{"compound": "Ti4RhPd", "space_group": "Cmmm", "method": "DFT-r2SCAN", "energy above the convex hull [meV per atom]": 13, "cohesive energy of the solid [eV atom⁻¹]": 5.26, "DOS at the Fermi level [per eV per atom]": 0.65, "Sommerfeld constant without mass enhancement [mJ/(mol K²)]": 9.24, "calculated density [g cm⁻³]": 7.12}
{"compound": "BaSr2", "space_group": "R-3m, No. 166", "method": "DFT-r2SCAN", "energy above the convex hull [meV per atom]": 0.0, "cohesive energy of the solid [eV atom⁻¹]": 1.89, "DOS at the Fermi level [per eV per atom]": 0.78, "Sommerfeld constant without mass enhancement [mJ/(mol K²)]": 5.49, "calculated density [g cm⁻³]": 2.89}
{"compound": "NiMnTe2", "space_group": "P2_1/c, No. 14", "method": "r2SCAN+rVV10", "energy above the convex hull [meV per atom]": 58, "cohesive energy of the solid [eV atom⁻¹]": 3.68, "DOS at the Fermi level [per eV per atom]": 0.41, "Sommerfeld constant without mass enhancement [mJ/(mol K²)]": 3.88, "calculated density [g cm⁻³]": 6.79, "E_form (SOC) [eV atom⁻¹]": -0.325}
{"compound": "CaAu8Al2", "space_group": "C2/m, No. 12", "method": "DFT-r2SCAN", "energy above the convex hull [meV per atom]": 39, "cohesive energy of the solid [eV atom⁻¹]": 3.72, "DOS at the Fermi level [per eV per atom]": 0.26, "Sommerfeld constant without mass enhancement [mJ/(mol K²)]": 6.7, "calculated density [g cm⁻³]": 13.68, "E_form (SOC) [eV atom⁻¹]": -0.403}
{"compound": "CeYbAl2O6", "space_group": "Imm2, No. 44", "method": "r2SCAN+U", "energy above the convex hull [meV per atom]": 17, "DOS at the Fermi level [per eV per atom]": 0.93, "Sommerfeld constant without mass enhancement [mJ/(mol K²)]": 21.9, "calculated density [g cm⁻³]": 7.43}
{"compound": "Fe4Ni15Sb", "space_group": "P4/mmm", "method": "DFT-r2SCAN", "energy above the convex hull [meV per atom]": 19, "cohesive energy of the solid [eV atom⁻¹]": 4.66, "DOS at the Fermi level [per eV per atom]": 0.58, "Sommerfeld constant without mass enhancement [mJ/(mol K²)]": 27.4, "calculated density [g cm⁻³]": 9.07, "E_form (SOC) [eV atom⁻¹]": -0.111}
{"compound": "Hf5TiC5", "space_group": "C2/m", "method": "DFT-r2SCAN", "energy above the convex hull [meV per atom]": 94, "cohesive energy of the solid [eV atom⁻¹]": 7.72, "DOS at the Fermi level [per eV per atom]": 0.29, "Sommerfeld constant without mass enhancement [mJ/(mol K²)]": 7.5, "calculated density [g cm⁻³]": 11.46, "E_form (SOC) [eV atom⁻¹]": -0.939}
{"compound": "Ag2AuBi", "space_group": "Cmcm, No. 63", "method": "DFT-r2SCAN", "energy above the convex hull [meV per atom]": 124, "cohesive energy of the solid [eV atom⁻¹]": 2.79, "DOS at the Fermi level [per eV per atom]": 0.28, "Sommerfeld constant without mass enhancement [mJ/(mol K²)]": 2.64, "calculated density [g cm⁻³]": 12.27, "E_form (SOC) [eV atom⁻¹]": 0.101}
{"compound": "MgTaCo2", "space_group": "Fm-3m, No. 225", "method": "DFT-r2SCAN", "energy above the convex hull [meV per atom]": 13, "cohesive energy of the solid [eV atom⁻¹]": 4.87, "DOS at the Fermi level [per eV per atom]": 0.28, "Sommerfeld constant without mass enhancement [mJ/(mol K²)]": 2.68, "calculated density [g cm⁻³]": 9.76, "E_form (SOC) [eV atom⁻¹]": -0.093}
{"compound": "MgHf4Pd15", "space_group": "P4/mmm", "method": "DFT-r2SCAN", "energy above the convex hull [meV per atom]": 0.0, "cohesive energy of the solid [eV atom⁻¹]": 5.25, "DOS at the Fermi level [per eV per atom]": 0.21, "Sommerfeld constant without mass enhancement [mJ/(mol K²)]": 10.0, "calculated density [g cm⁻³]": 12.36, "E_form (SOC) [eV atom⁻¹]": -0.819}
{"compound": "HoAl3", "space_group": "R-3m, No. 166", "experiment": "HoAl3 (hexagonal): density 5.372 g/cm³ (X-ray density)", "method": "DFT-r2SCAN", "energy above the convex hull [meV per atom]": 0.0, "DOS at the Fermi level [per eV per atom]": 0.29, "Sommerfeld constant without mass enhancement [mJ/(mol K²)]": 2.76, "calculated density [g cm⁻³]": 5.38}
{"compound": "SrCu2Zn10", "space_group": "Fmmm, No. 69", "method": "DFT-r2SCAN", "energy above the convex hull [meV per atom]": 71, "cohesive energy of the solid [eV atom⁻¹]": 2.01, "DOS at the Fermi level [per eV per atom]": 0.37, "Sommerfeld constant without mass enhancement [mJ/(mol K²)]": 11.4, "calculated density [g cm⁻³]": 7.21}
{"compound": "Zr6AuBi", "space_group": "I4/mmm, No. 139", "method": "DFT-r2SCAN", "energy above the convex hull [meV per atom]": 115, "cohesive energy of the solid [eV atom⁻¹]": 5.22, "DOS at the Fermi level [per eV per atom]": 1.09, "Sommerfeld constant without mass enhancement [mJ/(mol K²)]": 20.64, "calculated density [g cm⁻³]": 8.81, "E_form (SOC) [eV atom⁻¹]": -0.233}
{"compound": "Hf3TiZn4", "space_group": "P4/mmm, No. 123", "method": "DFT-r2SCAN", "energy above the convex hull [meV per atom]": 20, "cohesive energy of the solid [eV atom⁻¹]": 3.94, "DOS at the Fermi level [per eV per atom]": 0.23, "Sommerfeld constant without mass enhancement [mJ/(mol K²)]": 4.32, "calculated density [g cm⁻³]": 10.3, "E_form (SOC) [eV atom⁻¹]": -0.232}
{"compound": "V5Mo4Co", "space_group": "P4/mmm, No. 123", "method": "DFT-r2SCAN", "energy above the convex hull [meV per atom]": 36, "cohesive energy of the solid [eV atom⁻¹]": 5.17, "DOS at the Fermi level [per eV per atom]": 0.77, "Sommerfeld constant without mass enhancement [mJ/(mol K²)]": 18.1, "calculated density [g cm⁻³]": 8.35}
{"compound": "Zr3VPd12", "space_group": "P4/mmm", "method": "DFT-r2SCAN", "energy above the convex hull [meV per atom]": 3, "cohesive energy of the solid [eV atom⁻¹]": 5.14, "DOS at the Fermi level [per eV per atom]": 0.16, "Sommerfeld constant without mass enhancement [mJ/(mol K²)]": 6.1, "calculated density [g cm⁻³]": 10.6}
{"compound": "La2Ni4ZnGa3", "space_group": "P-4m2, No. 115", "method": "DFT-r2SCAN", "energy above the convex hull [meV per atom]": 26, "cohesive energy of the solid [eV atom⁻¹]": 4.15, "DOS at the Fermi level [per eV per atom]": 0.73, "Sommerfeld constant without mass enhancement [mJ/(mol K²)]": 17.3, "calculated density [g cm⁻³]": 7.56}
{"compound": "Sc4SbSe2S", "space_group": "P2/m", "method": "DFT-r2SCAN", "energy above the convex hull [meV per atom]": 82, "cohesive energy of the solid [eV atom⁻¹]": 5.01, "DOS at the Fermi level [per eV per atom]": 0.50, "Sommerfeld constant without mass enhancement [mJ/(mol K²)]": 9.44, "calculated density [g cm⁻³]": 4.86, "E_form (SOC) [eV atom⁻¹]": -1.673}
{"compound": "ZrAg4Zn5", "space_group": "P4/mmm, No. 123", "method": "DFT-r2SCAN", "energy above the convex hull [meV per atom]": 60, "cohesive energy of the solid [eV atom⁻¹]": 2.55, "DOS at the Fermi level [per eV per atom]": 0.34, "Sommerfeld constant without mass enhancement [mJ/(mol K²)]": 8.1, "calculated density [g cm⁻³]": 8.78}
{"compound": "NbNi6In", "space_group": "P4/mmm, No. 123", "method": "DFT-r2SCAN", "energy above the convex hull [meV per atom]": 0.0, "cohesive energy of the solid [eV atom⁻¹]": 4.79, "DOS at the Fermi level [per eV per atom]": 0.14, "Sommerfeld constant without mass enhancement [mJ/(mol K²)]": 2.72, "calculated density [g cm⁻³]": 9.46}
{"compound": "MgV6O15", "space_group": "Cm, No. 8", "method": "DFT-r2SCAN", "energy above the convex hull [meV per atom]": 52, "cohesive energy of the solid [eV atom⁻¹]": 5.84, "DOS at the Fermi level [per eV per atom]": 0.13, "Sommerfeld constant without mass enhancement [mJ/(mol K²)]": 7.0, "calculated density [g cm⁻³]": 3.55}
{"compound": "La2Pd9Bi", "space_group": "P4/mmm, No. 123", "method": "DFT-r2SCAN", "energy above the convex hull [meV per atom]": 35, "cohesive energy of the solid [eV atom⁻¹]": 4.53, "DOS at the Fermi level [per eV per atom]": 0.25, "Sommerfeld constant without mass enhancement [mJ/(mol K²)]": 7.1, "calculated density [g cm⁻³]": 11.04, "E_form (SOC) [eV atom⁻¹]": -0.592}
{"compound": "Sc3ZrBi2", "space_group": "P-4m2", "method": "DFT-r2SCAN", "energy above the convex hull [meV per atom]": 20, "cohesive energy of the solid [eV atom⁻¹]": 4.33, "DOS at the Fermi level [per eV per atom]": 0.81, "Sommerfeld constant without mass enhancement [mJ/(mol K²)]": 11.52, "calculated density [g cm⁻³]": 7.28, "E_form (SOC) [eV atom⁻¹]": -0.573}
{"compound": "MgRhPt6", "space_group": "P4/mmm, No. 123", "method": "DFT-r2SCAN", "energy above the convex hull [meV per atom]": 32, "cohesive energy of the solid [eV atom⁻¹]": 5.46, "DOS at the Fermi level [per eV per atom]": 1.16, "Sommerfeld constant without mass enhancement [mJ/(mol K²)]": 21.76, "calculated density [g cm⁻³]": 17.83, "E_form (SOC) [eV atom⁻¹]": -0.295}
{"compound": "Cu2MnTe3", "space_group": "P2_1/m, No. 11", "method": "r2SCAN+rVV10", "energy above the convex hull [meV per atom]": 15, "cohesive energy of the solid [eV atom⁻¹]": 3.44, "DOS at the Fermi level [per eV per atom]": 0.37, "Sommerfeld constant without mass enhancement [mJ/(mol K²)]": 5.28, "calculated density [g cm⁻³]": 6.67, "E_form (SOC) [eV atom⁻¹]": -0.232}
{"compound": "Ti4NiC2", "space_group": "Cmcm, No. 63", "method": "DFT-r2SCAN", "energy above the convex hull [meV per atom]": 39, "cohesive energy of the solid [eV atom⁻¹]": 6.24, "DOS at the Fermi level [per eV per atom]": 0.48, "Sommerfeld constant without mass enhancement [mJ/(mol K²)]": 7.84, "calculated density [g cm⁻³]": 5.26}
{"compound": "Ca3N", "space_group": "P6_3/mcm, No. 193", "method": "r2SCAN+rVV10", "energy above the convex hull [meV per atom]": 28, "cohesive energy of the solid [eV atom⁻¹]": 3.53, "DOS at the Fermi level [per eV per atom]": 0.46, "Sommerfeld constant without mass enhancement [mJ/(mol K²)]": 4.32, "calculated density [g cm⁻³]": 1.91}
{"compound": "La2NiZn5", "space_group": "Cmcm", "method": "DFT-r2SCAN", "energy above the convex hull [meV per atom]": 74, "cohesive energy of the solid [eV atom⁻¹]": 2.80, "DOS at the Fermi level [per eV per atom]": 0.62, "Sommerfeld constant without mass enhancement [mJ/(mol K²)]": 11.68, "calculated density [g cm⁻³]": 6.97}
{"compound": "Fe5Zn2Ga", "space_group": "I4/mmm, No. 139", "method": "DFT-r2SCAN", "energy above the convex hull [meV per atom]": 21, "cohesive energy of the solid [eV atom⁻¹]": 3.69, "DOS at the Fermi level [per eV per atom]": 0.43, "Sommerfeld constant without mass enhancement [mJ/(mol K²)]": 8.00, "calculated density [g cm⁻³]": 8.05}
{"compound": "LaPd3Sn2", "space_group": "C2/m, No. 12", "method": "DFT-r2SCAN", "energy above the convex hull [meV per atom]": 35, "cohesive energy of the solid [eV atom⁻¹]": 4.57, "DOS at the Fermi level [per eV per atom]": 0.49, "Sommerfeld constant without mass enhancement [mJ/(mol K²)]": 6.84, "calculated density [g cm⁻³]": 9.06, "E_form (SOC) [eV atom⁻¹]": -0.774}
{"compound": "NiCuAl", "space_group": "Pnma, No. 62", "method": "DFT-r2SCAN", "energy above the convex hull [meV per atom]": 82, "cohesive energy of the solid [eV atom⁻¹]": 4.42, "DOS at the Fermi level [per eV per atom]": 0.31, "Sommerfeld constant without mass enhancement [mJ/(mol K²)]": 2.19, "calculated density [g cm⁻³]": 7.03}
{"compound": "Mg4Rh5Ge", "space_group": "P4/mmm, No. 123", "method": "DFT-r2SCAN", "energy above the convex hull [meV per atom]": 73, "cohesive energy of the solid [eV atom⁻¹]": 4.32, "DOS at the Fermi level [per eV per atom]": 0.33, "Sommerfeld constant without mass enhancement [mJ/(mol K²)]": 7.7, "calculated density [g cm⁻³]": 7.84}